Computed values

With PET-OMat-S (machine-learned potential), we obtain for monoclinic La3Al4Ge2 [C2/m, no. 12] a cell volume (18 atoms) of 437.0 Å³.

With SevenNet-l3i5 (machine-learned potential), we obtain for monoclinic CrMoN2 [Cm, no. 8] a unit cell volume of 297.8 Å³ and a number of atoms in the cell of 32.

Calculations on orthorhombic LaYRu2Ge2Si4 [Amm2, no. 38] with SevenNet-l3i5 (machine-learned potential) yield a conventional cell volume (Z = 2) of 369.2 Å³.

Calculations on rhombohedral PtFe [R-3m, no. 166] with EAM (force field) yield a cell volume V (hexagonal axes) of 75.82 Å³ and a number of atoms in the cell of 6.

With MACE-MPA-0+D3(BJ) (machine-learned potential), we obtain for monoclinic LaAlO3 [P2_1/m, no. 11] a cell volume V of 140.5 Å³ and a number of atoms in the cell of 10.

With r2SCAN, we obtain for Mg2HgZnTe4 [Pmm2] a cell volume of 262.6 Å³ and a number of atoms in the cell of 8.

With r2SCAN, we obtain for NbW4Mo [P3m1] a cell volume (Z = 1) of 96.85 Å³ and a volume per atom of 16.14 Å³.

With r2SCAN, we obtain for rhombohedral CaIr3Sn7 [R-3c, no. 167] a unit cell volume (hexagonal axes, 66 atoms) of 1411 Å³ and a volume per atom of 21.38 Å³.

Calculations on tetragonal Pb2SnZnTe4 [P4/mmm, no. 123] with r2SCAN yield a volume of the conventional unit cell of 254.8 Å³, a number of atoms in the cell of 8 and a volume per atom of 31.85 Å³.

With PBE, we obtain for ferroelectric LiNbO3 [R3c] a unit cell volume (hexagonal axes, Z = 6) of 326.1 Å³.

Calculations on orthorhombic Si7C [Pmm2, no. 25] with Tersoff (force field) yield a unit-cell volume of 136.0 Å³ and a number of formula units Z of 1.

With PBE, we obtain for tetragonal MnB [I4_1/amd, no. 141] a cell volume of 132.6 Å³ and a number of atoms in the cell of 16.